First-principles data

1. Ga2AlN3 (space group Imm2), at 600 K: DFT (r2SCAN) phonon frequency below which 50% of the heat is carried for a grain size of 100 nm 143 cm-1, phonon frequency below which 90% of the heat is carried for a grain size of 100 nm 288 cm-1
2. rhombohedral B6 Ga1 O12 P1 Zn3 (space group R3m), hole carriers: r2SCAN+SOC (S²σ/τ)_max at T = 300 K 26 ×10¹⁰ W/(m K² s), (S²σ/τ)_max at T = 600 K 28 ×10¹⁰ W/(m K² s), (S²σ/τ)_max at T = 900 K 23 ×10¹⁰ W/(m K² s)
3. cubic In1 Pt1 Ti6 (space group Pm$\bar{3}$): DFT (r2SCAN) logarithmic derivative of the magnetic moment with respect to volume 6.80, inverse volume compressibility 130 GPa
4. monoclinic Cu2 Hf1 Li2 S4 (space group C2/m): DFT (r2SCAN) energy offset between the first and second valence bands 0.16 eV
5. orthorhombic Se1 Sr4 Te3 (space group Cmmm): TASK (remark: doubtful) m$_e$* 0.37 m0
6. trigonal O6 Sb1 Sc1 Ti1 (space group P$\bar{3}$1c), hole carriers: HSE06+SOC Seebeck coefficient at 300 K and a carrier concentration of 1e+18 cm⁻³ 730 μV/K, Seebeck coefficient at 300 K and a carrier concentration of 1e+19 cm⁻³ 531 μV/K, Seebeck coefficient at 300 K and a carrier concentration of 1e+20 cm⁻³ 334 μV/K, Seebeck coefficient at 300 K and a carrier concentration of 1e+21 cm⁻³ 152 μV/K
7. BaZrP2 (space group R-3m): DFT (LDA) formation energy per atom -1.21 eV atom⁻¹
8. LaFeZnAl2 (space group P4/mmm): DFT (r2SCAN) (remark: metallic, and in good metals electrons carry most of the heat) ratio of bulk modulus to shear modulus 1.51, longitudinal sound velocity 5.15 km/s, transverse speed of sound 3.06 km/s, Debye-averaged speed of sound 3.39 km/s, Debye temperature T$_D$ 373 K, lower limit of lattice thermal conductivity 0.86 W/(m·K)
9. BN(110) (F$\bar{4}$3m)/GeO$_2$(110) (P4$_2$/mnm) interface: r2SCAN+rVV10 ideal work of separation 0.198 J/m^2, minimum distance across the interface d$_{min}$ 1.47 Å, interface dipole potential 0.939 eV
10. tetragonal As4 Cu1 Zr2 (space group P$\bar{4}$m2): DFT (LDA) (remark: without LO-TO splitting) highest phonon wavenumber at q = 0 (without LO–TO splitting) 255 cm-1
11. monoclinic Cs1 I6 In2 Tl3 (space group C2/m): r2SCAN+rVV10 average Cs Bader charge 0.79 e, average Tl Bader charge 0.59 e, average In Bader charge 0.64 e, average I Bader charge -0.64 e
12. Pm-3m Ca3BiN(110) on F-43m InP(110): r2SCAN+rVV10 minimum distance across the interface d$_{min}$ 2.76 Å
13. SrCu2Al (space group P63/mmc): DFT (r2SCAN) net magnetic moment μ 0.00 μ_B/atom
14. Pt3Cu8 (space group C2/m): DFT (r2SCAN) real part ε$_1$ of the complex permittivity for 633 nm light -9.6, imaginary part of the dielectric constant at a wavelength of 633 nm 18
15. orthorhombic zirconium monogermanide (space group Pnma), at 4 GPa: DFT (PBEsol) DOS near E$_F$ (about ±0.2 eV) 0.229 states/eV per atom
16. shandite-type Ni$_3$Tl$_2$S$_2$(10$\bar{1}$1) surface, half a plane of NiTl termination above S: DFT (r2SCAN) vacuum work function 4.56 eV
17. trigonal Ag1 Cd2 F9 K3 (space group P$\bar{3}$m1): DFT (r2SCAN) molecular-field ordering temperature 233 K, Curie–Weiss θ 233 K, magnon bandwidth W 185 meV
18. monoclinic C$_2$H$_4$N$_6$O$_2$ (space group C2/c): r2SCAN+rVV10 average C Bader charge 1.01 e, average H Bader charge 0.48 e, average O Bader charge -0.52 e, average N Bader charge -0.49 e
19. tetragonal Ca1 Rh2 Si1 Tl1 (space group I4mm), at 5 GPa: PET-MAD-S 1.6 (machine-learned potential) lowest q = 0 optical phonon frequency ν$_{opt}$ (minus sign if imaginary) 107.6 cm-1
20. non-crystalline Al$_{0.53}$La$_{0.47}$O$_{1.5}$: DFT (r2SCAN) (remark: a learned potential made the glass) low-frequency dielectric constant 15.119
21. tetragonal Hf1 La1 Ni1 (space group P4/nmm): r2SCAN-L formation energy per atom -0.30 eV atom⁻¹
22. orthorhombic rubidium pentasulfide (space group P2$_1$2$_1$2$_1$): r2SCAN and r2SCAN+rVV10 maximum Pockels coefficient r$_{max}$ 1.45 pm/V, (n³r)_max 10.6 pm/V, maximum electro-optic figure of merit n³r/ε (ε along the field) 1.61 pm/V
23. tetragonal C1 La1 Ru2 Zn2 (space group P4/mmm): hybrid DFT (HSE06) formation energy per atom -0.36 eV atom⁻¹
24. diamond-cubic germanium, substitutional N impurity, at the chemical potential limit most favorable to the defect: r2SCAN with HSE06 band edges E$_{form}$ at the VBM (q = -1) 3.85 eV, E$_{form}$ at the VBM (q = -2) 4.87 eV, E$_{form}$ at the VBM (q = -3) 5.74 eV
25. GaP$_{0.25}$As$_{0.75}$ (space group P6$_3$mc), random solid solution: hybrid DFT (HSE06) band gap from the valence band maximum to the conduction band edge near k = (0.45, 0, 0.33) 1.84 eV
26. hexagonal Cu2 Pt1 Sn2 (space group P$\bar{6}$m2): MS0 cell volume per atom 17.8 Å³ per atom
27. tetragonal Fe1 Ga2 Ir4 Ni1 (space group P4/mmm): DFT (r2SCAN) real part ε$_1$ of the complex permittivity for 633 nm light 7.9, imaginary part of the dielectric constant at a wavelength of 633 nm 28
28. WMoO6 (space group Amm2): DFT (r2SCAN) formation energy per atom -2.18 eV atom⁻¹
29. hexagonal C2 Nb4 P1 Sn1(10$\bar{1}$0) surface (space group P$\bar{6}$m2), Sn (out of Nb$_2$Sn) termination above 2 Nb (out of Nb$_2$P) and 2 C: DFT (r2SCAN) vacuum work function 3.75 eV
30. orthorhombic Ag3 P1 Se4 (space group Pmn2$_1$), -1.5% biaxial strain parallel to (001): DFT (r2SCAN) distance from Se to its farthest first-shell neighbor 2.232 Å, ε$_{zz}$ (z normal to the (001) plane) 1.552 %
31. rhombohedral Ag1 Br5 Na4 (space group R$\bar{3}$m): r2SCAN+rVV10 ΔE$_{hull}$ 6 meV atom⁻¹, crystal binding energy relative to isolated atoms 3.03 eV atom⁻¹, crystal density 3.95 g/cm3
32. monoclinic At4 La2 Se3 Te1 Y2 (space group Cm): r2SCAN+D3(BJ) crystal density 6.032 g/cm3, ⟨d$_{NN}$⟩ 3.042 Å, unit-cell parameter a 22.91 Å, b lattice parameter 4.781 Å, lattice constant c 8.410 Å, conventional unit-cell parameter β 97.21 °